When ThLiON (P3m1) is calculated with r2SCAN meta-GGA, the total magnetic moment per formula unit is 0.00 μB.